Computed values

Fe6SnSi in R-3m
functional: WC
unit cell volume (hexagonal axes): 285.0 Å³
number of atoms in the cell: 24

InUBr$_{6}$ in C2/m
functional: r2SCAN+rVV10
volume of the unit cell: 573.9 Å³
number of atoms in the cell: 16

CsNa$_{5}$H$_{4}$F$_{2}$ in Cmmm
functional: r2SCAN meta-GGA
unit cell volume: 417.5 Å³
number of atoms in the cell: 24

Hf$_{5}$Zr$_{5}$Pt$_{6}$ in Amm2
functional: r2SCAN meta-GGA
unit-cell volume (32 atoms): 623.1 Å³

ε-FeSi
functional: r2SCAN+rVV10
unit cell volume (8 atoms): 85.09 Å³

HfSnMoTe$_{6}$ in C2/m
functional: r2SCAN+rVV10
unit cell volume: 1076 Å³
number of atoms in the cell: 36
volume per atom: 29.89 Å³

C$_{5}$H$_{10}$N$_{2}$Te$_{2}$ in C2/c
functional: r2SCAN+D4
unit cell volume (76 atoms): 838.5 Å³

β-Ge$_{3}$N$_{4}$ in P6$_{3}$/m
functional: PET-OMAD-S+D3(BJ) (machine-learned potential)
volume of the conventional unit cell (Z = 2): 170.9 Å³

TlPdBr3 in Pbam
functional: r2SCAN+rVV10
unit cell volume: 547.8 Å³
number of atoms in the cell: 20
volume per atom: 27.39 Å³

Al2SeS in R3m
functional: optB88-vdW
unit-cell volume (hexagonal axes): 287.6 Å³
number of formula units Z: 3

RbYIn$_{2}$Br$_{6}$ in R3
functional: DFT (PBEsol)
volume of the conventional unit cell (hexagonal axes, Z = 3): 1144 Å³

NaLi2As in Imm2
functional: r2SCAN meta-GGA
volume of the unit cell (Z = 6): 402.7 Å³
volume per atom: 16.78 Å³